We ran r²SCAN+rVV10 with HSE06 band edges on YScO3(100) grown on YFeO3(100) and found that its VBO (film − the substrate) is -0.662 eV and its CBO (film − the substrate) is 2.01 eV.
We ran r²SCAN+rVV10 with HSE06 band edges on cubic ZnS(110) grown on Si(100), lattice match 3 and found that its VBO (film − the substrate) is -1.78 eV and its CBO (film − the substrate) is 0.513 eV. In the lab, the interface of Si with ZnS shows a valence band offset of 1.7 eV (in size, (001) face, Si(001) substrate).
We ran r²SCAN+rVV10 with HSE06 band edges on R3m GeTe(11-20) on Fddd Sc2S3(001) and found that its VBO (film − the substrate) is 1.40 eV.
When CuAlS2(101) grown on ferroelectric orthorhombic HfO2(210) is calculated with r²SCAN+rVV10 with HSE06 band edges, the VBO (film − the substrate) is 3.11 eV and the CBO (film − the substrate) is 0.20 eV.